compound & space group & case & functional & remark & result \\
\hline
P42/nmc Zn3P2(001) on F-43m InP(100) & - & - & r2SCAN+rVV10 & - & shortest nearest-neighbor distance across the interface 2.17 angstrom \\
Ga$_4$Mg$_6$Sr & No. 187 & - & r²SCAN & - & bulk modulus 47 GPa \\
SnGa$_3$Pd$_4$Sr$_2$ & No. 115 & - & r²SCAN & - & ε$_2$ at 3 eV excluding the intraband (Drude) term 5.3; ε$_2$ at 5 eV excluding the intraband (Drude) term 5.7 \\
AlLuO$_3$ perovskite (001) surface & - & - & r²SCAN & - & E$_{surf}$ 1.88 J m-2 \\
TiSc$_3$Ag$_3$S$_8$ & No. 166 & free carriers (electrons) & r2SCAN + spin-orbit coupling & The undoped crystal's own electrons and holes change the coefficient by 10 μV/K or more up to 10¹⁸ per cm³ at 600 K and up to 10¹⁹ at 900 K, and the second set's often at heavier doping and lower temperature too. Those values, of which some even have their sign reversed, hang on the gap, and on giving electrons and holes the same relaxation time. r2SCAN usually makes a gap too narrow. HSE06 gives these bands a gap of 1.61 eV & Seebeck coefficient at 300 K and a carrier concentration of 1e+18 cm⁻³ -720 μV/K; Seebeck coefficient at 300 K and a carrier concentration of 1e+19 cm⁻³ -522 μV/K; Seebeck coefficient at 300 K and a carrier concentration of 1e+20 cm⁻³ -326 μV/K; Seebeck coefficient at 300 K and a carrier concentration of 1e+21 cm⁻³ -140 μV/K \\
Al$_3$Th & No. 194 & - & GGA-PBEsol & - & magnetic moment 0.00 μB per atom \\
C$_8$H$_9$IO$_2$ & No. 36 & - & r2SCAN+rVV10 & - & I 5p PDOS per atom integrated over occupied states 4.9; VBM-referenced center of mass of the occupied I 5p partial DOS -1.71 eV \\
Fe$_7$Nb$_3$Zr$_2$ & No. 164 & double counting: fixed, bands: pbesol, kelvin: 600 & PBEsol+DMFT at 600 K with a fixed double counting, paramagnetic & - & E$_g$ (DMFT, paramagnetic) 0.0 eV; m*/m$_{DFT}$ from DMFT 1.73; Sommerfeld coefficient γ per formula unit from DMFT 88.5 mJ/(mol K²); largest long-lived local moment along one axis in paramagnetic DMFT 0.73 μB; maximum DMFT instantaneous local moment √⟨m_z²⟩ 1.94 μB \\